Compound  Space group  Method  Result
triclinic GdIBrCl  P-1  r2SCAN+rVV10  heat of formation -2.10 eV atom⁻¹
tetragonal La3ThSb2  P-4m2  r2SCAN  volume 33.0 Å³/atom